DFT results

| Formula | Space group | Theory | Remark | Result |
|---|---|---|---|---|
| Mg2CdSnO4 | Pm | SevenNet-0+D3(BJ) (machine-learned potential) | - | unit cell volume 101.9 Å³; number of formula units Z 1; volume per atom 12.74 Å³ |
| TiTa2S2Se4 | P3m1 | LDA | - | volume of the unit cell (9 atoms) 180.9 Å³; volume per atom 20.10 Å³ |
| CsCl-type ZnAg | - | r2SCAN | - | cell volume V (2 atoms) 31.16 Å³ |
| MoZrN2 | P-6m2, No. 187 | r2SCAN | - | unit-cell volume (4 atoms) 43.80 Å³ |
| In2Hg2Li | Immm, No. 71 | r2SCAN | - | conventional cell volume (Z = 2) 226.3 Å³ |
| Ba6AgIn | I4/mmm | r2SCAN | - | unit cell volume 828.8 Å³; number of atoms in the cell 16 |
| NaLi2Ga2O3(BO3) | Cmc21 | r²SCAN+rVV10 | - | unit cell volume (48 atoms) 509.8 Å³ |
| ZrSi2GeO8 | Cm, No. 8 | r2SCAN | - | cell volume (Z = 2) 250.5 Å³; volume per atom 10.44 Å³ |
| Pt2YLu2 | P3m1, No. 156 | r2SCAN | - | unit-cell volume (5 atoms) 117.3 Å³ |
| Ba4Cd2SbAs3 | Cm | r²SCAN+rVV10 | - | unit-cell volume 670.6 Å³; number of formula units Z 2 |
| Mo4TcSiB2 | Amm2 | r2SCAN | - | unit cell volume 197.1 Å³; number of formula units Z 2; volume per atom 12.32 Å³ |
| GeN | P3m1 | r2SCAN | - | unit cell volume (4 atoms) 58.52 Å³ |
| Cu5FBr4 | I4/mmm, No. 139 | PET-OMat-S (machine-learned potential) | - | unit cell volume 384.3 Å³; number of formula units Z 2; volume per atom 19.21 Å³ |
| Al2WTa | Pm, No. 6 | OFR2 | - | volume of the unit cell (4 atoms) 62.74 Å³ |
| NBBF | P321, No. 150 | r2SCAN | - | unit cell volume 101.2 Å³; number of formula units Z 1; volume per atom 11.25 Å³ |
| Zr3HfC2Se2 | P3m1, No. 156 | r2SCAN | - | unit cell volume 130.7 Å³; number of formula units Z 1; volume per atom 16.34 Å³ |
| Zn2Au3PtIr4Ti8 | Cmmm, No. 65 | r2SCAN | - | cell volume V (36 atoms) 560.9 Å³; volume per atom 15.58 Å³ |
| CuCoSe2Br4 | Fdd2 | r²SCAN+rVV10 | - | volume of the unit cell 1527 Å³; number of formula units Z 8 |
| CrCu2O4 | C2/c, No. 15 | PBEsol | doubtful: it relaxed to a cell whose proportions differ from the given one's by over 8% | unit cell volume 278.8 Å³; number of formula units Z 4 |
| Pd2Ta | Immm, No. 71 | r2SCAN | - | volume of the conventional unit cell (Z = 2) 93.21 Å³ |
| ordered Sn1.5Ge1.5As4 | R-3m, No. 166 | MACE-MPA-0 (machine-learned potential) | - | conventional cell volume (hexagonal axes) 1066 Å³; number of atoms in the cell 42 |
| Al3YSe6 | P-31c, No. 163 | r2SCAN | - | volume of the unit cell 729.6 Å³; number of atoms in the cell 20; volume per atom 36.48 Å³ |
| AlInSb2 | R3m, No. 160 | PET-OMAD-S+D3(BJ) (machine-learned potential) | - | unit cell volume (hexagonal axes) 367.5 Å³; number of formula units Z 3 |
| cubic gallium arsenide | - | GFN1-xTB (tight binding) | - | unit-cell volume 192.7 Å³; number of atoms in the cell 8 |